DFT results

compound & symmetry & system & functional & surface electron affinity (EA) [eV] & expt. \\
\hline
BiGeSbTe₄ & C2/m & two-dimensional structure, 1L & LDA & 4.32 & - \\
Rb$_{2}$TeO$_{3}$ (110) surface & C2/m & terminated by O over Te, Rb and O, from the bulk band edges & HSE06 & 1.02 & - \\
Mg$_{5}$CoO$_{6}$ (111) surface & C2/m & terminated by Mg$_{2}$O$_{2}$ over MgCoO$_{2}$, from the bulk band edges & HSE06 & 0.60 & - \\
RbGaSbH (11$\bar{2}$0) surface & P3m1 & d$_{slab}$ = 6.5 Å & PBEsol & 2.79 & - \\
YbBr2 & Pbcn & (001) surface, 10.8 Å film & PBEsol & 2.98 & - \\
BaO (0001) surface & P6$_{3}$/mmc & terminated by BaO over BaO, from the bulk band edges & HSE06 & 0.14 & BaO (Fm-3m): surface electron affinity = 1.3 eV \\
Cd$_{3}$Se$_{2}$Te (010) surface & Imm2 & d$_{slab}$ = 13.2 Å & PBEsol & 4.41 & - \\
GaAlBi2 & R3m & (11-20) surface, 4.5 Å film & HSE06 & 3.49 & - \\